Calculated properties

1. Sc5Sb3 in P6_3/mcm: r²SCAN total spin moment (SOC included) 1.28 μB per formula unit
2. Y4ZnSn3 in Pmm2: r²SCAN total spin moment (SOC included) 0.65 μB per formula unit
3. Ba4MgPu3O12 in C2/m: r2SCAN+U total spin moment (SOC included) 3.84 μB per formula unit
4. Ti2RhPtAl2 in P-6m2: r²SCAN total spin moment (SOC included) 0.27 μB per formula unit
5. La5Al2Sb in I4/mcm: r²SCAN total spin moment (SOC included) 0.93 μB per formula unit
6. Ra2Cu3O4Br2 in I4/mmm: r²SCAN total spin moment (SOC included) 0.89 μB per formula unit
7. Rb2ZnPu3O12 in P-1: r2SCAN+U total spin moment (SOC included) 1.88 μB per formula unit
8. Ba4TaP4 in P42/nmc: r2SCAN+rVV10 total spin moment (SOC included) 0.93 μB per formula unit
9. Y6ZnSb2 in P-62m: r2SCAN+rVV10 total spin moment (SOC included) 6.08 μB per formula unit
10. NaTl2U3Se8 in R3m: r2SCAN+rVV10 total spin moment (SOC included) 4.70 μB per formula unit
11. Li4Ni3Co3Sn2O16 in Cm: r2SCAN+U total spin moment (SOC included) 3.00 μB per formula unit
12. K3Na2TlF9 in P-3m1: r²SCAN total spin moment (SOC included) 1.00 μB per formula unit
13. Cs2KPa3S8 in Cm: r2SCAN+rVV10 total spin moment (SOC included) 1.74 μB per formula unit